Simulation summary

Q: What does r2SCAN meta-GGA give for Cu6Zn3As4S12 (space group P1)?
A: The mean electron effective mass is 1.20 m_e.